| Crystal | Symmetry | Theory | Remark | Energy of mixing ΔE_mix (reference states: MgGeO3 and MgSiO3, both in space group R-3) [meV/atom] |
|---|---|---|---|---|
| Mg2SiGeO6 | R3 | DFT (LDA) | doubtful: it includes the strain energy of another functional's geometry | 5.664 |